Q: What does r²SCAN and HSE06 give for monoclinic Eu₆Mg₇H₂₆ (space group C2/m) (remark: has imaginary modes)?
A: The electronic part of the relative permittivity (εel) is 4.69, the RI is 2.17, the birefringence δ is 0.028, the reflectance R (hν < Eg) is 0.136, the optical polarizability is 58.2 Å³ per formula unit and the highest LO frequency of the IR-active modes is 1439 cm^-1.

Task: estimate the r2SCAN meta-GGA result for trigonal Ti₁₀Si₇ (space group P3̄1m).
Answer: mean Bader basin volume V_Bader of Ti 10.9 Å³ and mean Bader basin volume V_Bader of Si 21.3 Å³

Q: What does r2SCAN meta-GGA give for cubic Sm₄LuAg₈In₃ (space group Pm3̄m)?
A: The crystallographic density Dx is 9.23 g/cm³ and the DOS at the Fermi level is 0.549 per eV per atom.

Q: What does r²SCAN+rVV10 shifted to the HSE06 gap give for monoclinic Sn₄GeS₆ (space group Cc)?
A: The theoretical onset energy in excess of the band gap Eg is 0.18 eV, the E_onset (direct absorption, α = 10/μm) is 2.38 eV, the 589 nm absorption coefficient due to k-conserving transitions is 6.0 per μm and the ideal PCE at 0.5 μm absorber thickness (direct transitions only) is 21.7 %.

Q: What does r2SCAN meta-GGA give for Bi2NpO6 (space group Pnnm)?
A: The theoretical smallest direct gap is 1.80 eV and the theoretical energy gap including spin-orbit interaction is 1.46 eV.

Task: estimate the r2SCAN meta-GGA result for tetragonal BAl₄Sb₅ (space group I4̄).
Answer: frequency of the lowest Γ-point optical mode (negative values denote imaginary frequencies) 86.25 cm^-1, average high-frequency dielectric constant 11.24 and isotropically averaged refractive index n(λ → ∞) 3.353

Q: What does r²SCAN+U+rVV10 give for monoclinic K₃Na₃CrBr₈ (space group C2/m)?
A: The Curie temp. is 2.0 K, the molecular-field ordering temperature is 2.8 K, the paramagnetic Curie temperature θp is 2.8 K and the magnon bandwidth W is 0.79 meV.

Q: What does r2SCAN meta-GGA give for orthorhombic Y₂CoRhAl (space group Imm2)?
A: The Y 4d projected DOS at the Fermi level (states/eV per Y atom) is 0.47, the Co 3d projected DOS at the Fermi level (states/eV per Co atom) is 0.64, the Rh 4d projected DOS at the Fermi level (states/eV per Rh atom) is 0.29 and the Al 3p projected DOS at the Fermi level (states/eV per Al atom) is 0.41.